Q: What does PET-OMat-S (machine-learned potential) give for rhombohedral RbCd<sub>4</sub>P<sub>2</sub>Sb in R-3m?
A: The volume of the conventional unit cell (hexagonal axes) is 683.0 Å³ and the number of atoms in the cell is 24.

Task: estimate the CHGNet 0.3.0 (machine-learned potential) result for wurtzite ZnSe in P6<sub>3</sub>mc.
Answer: unit cell volume 94.88 Å³ and number of atoms in the cell 4

Task: estimate the MS1 result for orthorhombic PbS<sub>2</sub> in Pnnm.
Answer: unit cell volume 171.5 Å³ and number of atoms in the cell 6

Q: What does r2SCAN+rVV10 give for AmS2Cl2 in C2/m?
A: The unit-cell volume is 533.0 Å³ and the number of formula units Z is 4.